First-principles data

melt-quenched amorphous Si₁₉.₃Ca₈.₃B₅.₃Al₄.₉O₆₂.₂ by r2SCAN+rVV10 (remark: a learned potential made the glass; this method failed its lab check; its conductivities tend to be low) -> thermal conductivity at 600 K from Allen-Feldman theory 0.960 W/mK
melt-quenched amorphous silver-antimony-tellurium-selenium (23 at.% Ag, 23 at.% Sb, 27 at.% Te and 27 at.% Se) by r2SCAN+rVV10 (remark: a learned potential made the glass; this method failed its lab check; its conductivities tend to be low) -> thermal conductivity at 600 K from Allen-Feldman theory 0.177 W/mK
melt-quenched amorphous Hf₂₀.₂Al₁₂.₈Zr₂.₅O₆₄.₅ by r2SCAN+rVV10 (remark: a learned potential made the glass; this method failed its lab check; its conductivities tend to be low) -> thermal conductivity at 100 K from Allen-Feldman theory 0.387 W/mK, thermal conductivity at 150 K from Allen-Feldman theory 0.560 W/mK, thermal conductivity at 200 K from Allen-Feldman theory 0.698 W/mK, thermal conductivity at 250 K from Allen-Feldman theory 0.801 W/mK, thermal conductivity at 400 K from Allen-Feldman theory 0.975 W/mK, thermal conductivity at 500 K from Allen-Feldman theory 1.03 W/mK
melt-quenched amorphous B₀.₀₈₆C₀.₉₁₄:H (19 at.% H, ρ = 2.886 g/cm³) by r2SCAN+rVV10 (remark: a learned potential made the glass; the glass is under strong stress; this method failed its lab check; its conductivities tend to be low) -> thermal conductivity at 100 K from Allen-Feldman theory 0.455 W/mK, thermal conductivity at 150 K from Allen-Feldman theory 0.878 W/mK, thermal conductivity at 200 K from Allen-Feldman theory 1.31 W/mK, thermal conductivity at 250 K from Allen-Feldman theory 1.72 W/mK, thermal conductivity at 400 K from Allen-Feldman theory 2.61 W/mK, thermal conductivity at 500 K from Allen-Feldman theory 2.97 W/mK
melt-quenched amorphous arsenic-antimony-selenium (5 at.% As, 60 at.% Sb and 35 at.% Se) by r2SCAN+rVV10 (remark: a learned potential made the glass; this method failed its lab check; its conductivities tend to be low) -> thermal conductivity at 100 K from Allen-Feldman theory 0.164 W/mK, thermal conductivity at 150 K from Allen-Feldman theory 0.173 W/mK, thermal conductivity at 200 K from Allen-Feldman theory 0.176 W/mK, thermal conductivity at 250 K from Allen-Feldman theory 0.178 W/mK, thermal conductivity at 400 K from Allen-Feldman theory 0.179 W/mK, thermal conductivity at 500 K from Allen-Feldman theory 0.180 W/mK
melt-quenched amorphous Sc₁₃.₆Hf₁₂.₉Zr₁₀.₃O₅₅.₆N₇.₆ by r2SCAN+rVV10 (remark: a learned potential made the glass; this method failed its lab check; its conductivities tend to be low) -> thermal conductivity at 100 K from Allen-Feldman theory 0.436 W/mK, thermal conductivity at 150 K from Allen-Feldman theory 0.630 W/mK, thermal conductivity at 200 K from Allen-Feldman theory 0.771 W/mK, thermal conductivity at 250 K from Allen-Feldman theory 0.870 W/mK, thermal conductivity at 400 K from Allen-Feldman theory 1.02 W/mK, thermal conductivity at 500 K from Allen-Feldman theory 1.07 W/mK
melt-quenched amorphous Si₁₈.₂La₁₄.₅B₃.₆O₆₃.₆ by r2SCAN+rVV10 (remark: a learned potential made the glass; this method failed its lab check; its conductivities tend to be low) -> thermal conductivity at 600 K from Allen-Feldman theory 0.711 W/mK
amorphous Al90Sc10 oxynitride with 27% N by r2SCAN+rVV10 (remark: a learned potential made the glass; this method failed its lab check; its conductivities tend to be low) -> thermal conductivity at 600 K from Allen-Feldman theory 1.83 W/mK